[r2SCAN] MnBe (Pm-3m): conventional cell volume (Z = 1) = 20.26 Å³, volume per atom = 10.13 Å³
[GFN1-xTB (tight binding)] face-centered cubic columbium: volume of the conventional unit cell = 76.55 Å³, number of atoms in the cell = 4
[PET-MAD-S 1.6 (machine-learned potential)] Ba2ZrTiO6 (P4/mmm): conventional cell volume = 138.2 Å³, number of formula units Z = 1
[LAK] NbNiGe (I4/mmm): cell volume = 177.3 Å³, number of formula units Z = 4
[LDA] platinum monogermanide (Pm-3m): cell volume V = 30.30 Å³, number of atoms in the cell = 2
[r²SCAN+D3(BJ)] CdSc2SnO6 (P-3m1): volume of the conventional unit cell (10 atoms) = 128.5 Å³
[PET-MAD-S 1.6 (machine-learned potential)] Ca4Ir (I4_1/amd): volume of the unit cell (20 atoms) = 672.2 Å³
[PET-OMat-S (machine-learned potential)] Cu4AgAl5 (P4/mmm): volume of the conventional unit cell (Z = 1) = 140.2 Å³